Calculated properties

At the PET-OMAD-S (machine-learned potential) level, VAgZn2 (No. 123) shows a unit-cell volume of 56.46 Å³ and a number of atoms in the cell of 4. According to r2SCAN, TbAg2Si2 (No. 139) has a volume of the unit cell (Z = 2) of 184.5 Å³ and a volume per atom of 18.45 Å³. At the r2SCAN level, Ni2ZnB (No. 63) shows a unit-cell volume (Z = 4) of 158.2 Å³. At the SevenNet-0 (machine-learned potential) level, AuLi2Cl3 (No. 63) shows a unit cell volume of 473.3 Å³, a number of formula units Z of 4 and a volume per atom of 19.72 Å³.